{"compound": "ordered Mg3As0.5P1.5", "space_group": "Ia-3", "method": "TASK", "calculated difference between the minimum direct gap and the fundamental gap with the TASK functional [eV]": 0.00}
{"compound": "Ga2Ge", "space_group": "P2/m", "method": "DFT-r2SCAN", "cell volume per atom [Å³/atom]": 21}
{"compound": "SnLaO(201)", "space_group": "P4/nmm", "method": "r2SCAN+rVV10", "surface energy per unit area [J/m²]": 0.8}
{"compound": "AlB8", "space_group": "Pm", "method": "DFT-r2SCAN", "total magnetic moment per atom [μ_B/atom]": 0.0}